{"formula": "PdPt2Ag", "sg": "R-3m", "xc": "r²SCAN", "interband imaginary permittivity ε″ at 0.5 eV": 106, "interband imaginary permittivity ε″ at 0.75 eV": 74, "interband imaginary permittivity ε″ at 1 eV": 38, "interband imaginary permittivity ε″ at 1.25 eV": 29, "interband imaginary permittivity ε″ at 1.5 eV": 23, "interband imaginary permittivity ε″ at 2 eV": 17}
{"formula": "Sr2NiAuN", "sg": "No. 123", "xc": "r²SCAN", "interband imaginary permittivity ε″ at 0.5 eV": 31, "interband imaginary permittivity ε″ at 0.75 eV": 22, "interband imaginary permittivity ε″ at 1 eV": 12, "interband imaginary permittivity ε″ at 1.25 eV": 9.0, "interband imaginary permittivity ε″ at 1.5 eV": 7.1, "interband imaginary permittivity ε″ at 2 eV": 8.6}
{"formula": "MnNi9Ga2", "sg": "P4/mmm", "xc": "r²SCAN", "interband imaginary permittivity ε″ at 0.5 eV": 72, "interband imaginary permittivity ε″ at 0.75 eV": 55, "interband imaginary permittivity ε″ at 1 eV": 46, "interband imaginary permittivity ε″ at 1.25 eV": 33, "interband imaginary permittivity ε″ at 1.5 eV": 36, "interband imaginary permittivity ε″ at 2 eV": 26}
{"formula": "Y2HfCo", "sg": "No. 62", "xc": "r²SCAN", "interband imaginary permittivity ε″ at 3 eV": 16, "interband imaginary permittivity ε″ at 5 eV": 5.8}
{"formula": "CsCl-type CaPd", "sg": "No. 221", "xc": "r²SCAN", "interband imaginary permittivity ε″ at 3 eV": 5.4, "interband imaginary permittivity ε″ at 5 eV": 3.3}
{"formula": "PdPt9Zn2", "sg": "No. 123", "xc": "r²SCAN", "interband imaginary permittivity ε″ at 3 eV": 12, "interband imaginary permittivity ε″ at 5 eV": 4.8}
{"formula": "Ba3Al2Sb4", "sg": "No. 12", "xc": "r2SCAN+rVV10", "interband imaginary permittivity ε″ at 0.5 eV": 2.1, "interband imaginary permittivity ε″ at 0.75 eV": 1.5, "interband imaginary permittivity ε″ at 1 eV": 1.9, "interband imaginary permittivity ε″ at 1.25 eV": 4.0, "interband imaginary permittivity ε″ at 1.5 eV": 5.7, "interband imaginary permittivity ε″ at 2 eV": 9.1}
{"formula": "Sr2Pt4Zn5", "sg": "No. 69", "xc": "r²SCAN", "interband imaginary permittivity ε″ at 0.5 eV": 60, "interband imaginary permittivity ε″ at 0.75 eV": 31, "interband imaginary permittivity ε″ at 1 eV": 39, "interband imaginary permittivity ε″ at 1.25 eV": 35, "interband imaginary permittivity ε″ at 1.5 eV": 25, "interband imaginary permittivity ε″ at 2 eV": 14}
{"formula": "SrPdPtAl2", "sg": "No. 129", "xc": "r²SCAN", "interband imaginary permittivity ε″ at 3 eV": 4.3, "interband imaginary permittivity ε″ at 5 eV": 4.3}
{"formula": "Zr5Sn3Te", "sg": "No. 193", "xc": "r²SCAN", "interband imaginary permittivity ε″ at 0.5 eV": 66, "interband imaginary permittivity ε″ at 0.75 eV": 54, "interband imaginary permittivity ε″ at 1 eV": 36, "interband imaginary permittivity ε″ at 1.25 eV": 26, "interband imaginary permittivity ε″ at 1.5 eV": 20, "interband imaginary permittivity ε″ at 2 eV": 16}
{"formula": "CaCuSn2", "sg": "No. 11", "xc": "r²SCAN", "interband imaginary permittivity ε″ at 3 eV": 17, "interband imaginary permittivity ε″ at 5 eV": 6.2}
{"formula": "L12 TiZn3", "sg": "No. 221", "xc": "r²SCAN", "interband imaginary permittivity ε″ at 0.5 eV": 53, "interband imaginary permittivity ε″ at 0.75 eV": 59, "interband imaginary permittivity ε″ at 1 eV": 37, "interband imaginary permittivity ε″ at 1.25 eV": 28, "interband imaginary permittivity ε″ at 1.5 eV": 19, "interband imaginary permittivity ε″ at 2 eV": 11}
{"formula": "Ti4RhCu", "sg": "No. 123", "xc": "r²SCAN", "interband imaginary permittivity ε″ at 3 eV": 11, "interband imaginary permittivity ε″ at 5 eV": 10}
{"formula": "YSc2ZrN4", "sg": "R3m", "xc": "r²SCAN", "interband imaginary permittivity ε″ at 3 eV": 4.2, "interband imaginary permittivity ε″ at 5 eV": 5.5}
{"formula": "Ti3GaC2 MAX phase", "xc": "r²SCAN", "interband imaginary permittivity ε″ at 0.5 eV": 43, "interband imaginary permittivity ε″ at 0.75 eV": 26, "interband imaginary permittivity ε″ at 1 eV": 21, "interband imaginary permittivity ε″ at 1.25 eV": 21, "interband imaginary permittivity ε″ at 1.5 eV": 19, "interband imaginary permittivity ε″ at 2 eV": 20}
{"formula": "Ca2LaRh2", "sg": "No. 71", "xc": "r²SCAN", "interband imaginary permittivity ε″ at 0.5 eV": 41, "interband imaginary permittivity ε″ at 0.75 eV": 31, "interband imaginary permittivity ε″ at 1 eV": 22, "interband imaginary permittivity ε″ at 1.25 eV": 20, "interband imaginary permittivity ε″ at 1.5 eV": 19, "interband imaginary permittivity ε″ at 2 eV": 19}
{"formula": "SmMgIn", "sg": "No. 189", "xc": "r²SCAN", "interband imaginary permittivity ε″ at 0.5 eV": 23, "interband imaginary permittivity ε″ at 0.75 eV": 35, "interband imaginary permittivity ε″ at 1 eV": 41, "interband imaginary permittivity ε″ at 1.25 eV": 38, "interband imaginary permittivity ε″ at 1.5 eV": 34, "interband imaginary permittivity ε″ at 2 eV": 24}
{"formula": "Ac2SI2", "sg": "No. 166", "xc": "r2SCAN+rVV10", "interband imaginary permittivity ε″ at 3 eV": 0.97, "interband imaginary permittivity ε″ at 5 eV": 2.7}
{"formula": "CsCl-type RuAl", "xc": "r²SCAN", "interband imaginary permittivity ε″ at 0.5 eV": 9.5, "interband imaginary permittivity ε″ at 0.75 eV": 2.9, "interband imaginary permittivity ε″ at 1 eV": 1.7, "interband imaginary permittivity ε″ at 1.25 eV": 1.2, "interband imaginary permittivity ε″ at 1.5 eV": 0.85, "interband imaginary permittivity ε″ at 2 eV": 1.9}
{"formula": "Mn2CrGe", "sg": "No. 216", "xc": "r²SCAN", "interband imaginary permittivity ε″ at 0.5 eV": 6.2, "interband imaginary permittivity ε″ at 0.75 eV": 26, "interband imaginary permittivity ε″ at 1 eV": 23, "interband imaginary permittivity ε″ at 1.25 eV": 26, "interband imaginary permittivity ε″ at 1.5 eV": 20, "interband imaginary permittivity ε″ at 2 eV": 13}
{"formula": "HfZr3BN3", "sg": "Pm-3m", "xc": "r²SCAN", "interband imaginary permittivity ε″ at 3 eV": 6.0, "interband imaginary permittivity ε″ at 5 eV": 8.9}
{"formula": "LaNi3CuZn", "sg": "No. 10", "xc": "r²SCAN", "interband imaginary permittivity ε″ at 0.5 eV": 100, "interband imaginary permittivity ε″ at 0.75 eV": 76, "interband imaginary permittivity ε″ at 1 eV": 54, "interband imaginary permittivity ε″ at 1.25 eV": 38, "interband imaginary permittivity ε″ at 1.5 eV": 30, "interband imaginary permittivity ε″ at 2 eV": 18}
{"formula": "ScZrSb", "sg": "I4/mmm", "xc": "r²SCAN", "interband imaginary permittivity ε″ at 3 eV": 13, "interband imaginary permittivity ε″ at 5 eV": 9.4}
{"formula": "Sc8C3N", "sg": "R-3m", "xc": "r²SCAN", "interband imaginary permittivity ε″ at 0.5 eV": 31, "interband imaginary permittivity ε″ at 0.75 eV": 14, "interband imaginary permittivity ε″ at 1 eV": 12, "interband imaginary permittivity ε″ at 1.25 eV": 15, "interband imaginary permittivity ε″ at 1.5 eV": 18, "interband imaginary permittivity ε″ at 2 eV": 9.7}
{"formula": "CoZnAs", "sg": "No. 129", "xc": "r²SCAN", "interband imaginary permittivity ε″ at 3 eV": 11, "interband imaginary permittivity ε″ at 5 eV": 11}
{"formula": "YMgPt2P2", "sg": "No. 194", "xc": "r²SCAN", "interband imaginary permittivity ε″ at 0.5 eV": 43, "interband imaginary permittivity ε″ at 0.75 eV": 37, "interband imaginary permittivity ε″ at 1 eV": 28, "interband imaginary permittivity ε″ at 1.25 eV": 24, "interband imaginary permittivity ε″ at 1.5 eV": 16, "interband imaginary permittivity ε″ at 2 eV": 9.0}
{"formula": "Mg5RhPd4", "sg": "No. 123", "xc": "r²SCAN", "interband imaginary permittivity ε″ at 3 eV": 7.6, "interband imaginary permittivity ε″ at 5 eV": 4.5}
{"formula": "YMg2Au2Ga2", "sg": "No. 166", "xc": "r²SCAN", "interband imaginary permittivity ε″ at 0.5 eV": 70, "interband imaginary permittivity ε″ at 0.75 eV": 37, "interband imaginary permittivity ε″ at 1 eV": 24, "interband imaginary permittivity ε″ at 1.25 eV": 16, "interband imaginary permittivity ε″ at 1.5 eV": 9.0, "interband imaginary permittivity ε″ at 2 eV": 8.1}
{"formula": "CaScNi2P2", "sg": "No. 164", "xc": "r²SCAN", "interband imaginary permittivity ε″ at 0.5 eV": 37, "interband imaginary permittivity ε″ at 0.75 eV": 37, "interband imaginary permittivity ε″ at 1 eV": 25, "interband imaginary permittivity ε″ at 1.25 eV": 13, "interband imaginary permittivity ε″ at 1.5 eV": 12, "interband imaginary permittivity ε″ at 2 eV": 9.2}
{"formula": "La2RhZn", "sg": "No. 10", "xc": "r²SCAN", "interband imaginary permittivity ε″ at 3 eV": 12, "interband imaginary permittivity ε″ at 5 eV": 7.9}
{"formula": "Ti3TaSn2C2", "sg": "No. 156", "xc": "r²SCAN", "interband imaginary permittivity ε″ at 0.5 eV": 38, "interband imaginary permittivity ε″ at 0.75 eV": 44, "interband imaginary permittivity ε″ at 1 eV": 33, "interband imaginary permittivity ε″ at 1.25 eV": 21, "interband imaginary permittivity ε″ at 1.5 eV": 17, "interband imaginary permittivity ε″ at 2 eV": 14}
{"formula": "Ce2Ni3Os", "sg": "No. 166", "xc": "r²SCAN", "interband imaginary permittivity ε″ at 3 eV": 20, "interband imaginary permittivity ε″ at 5 eV": 8.9}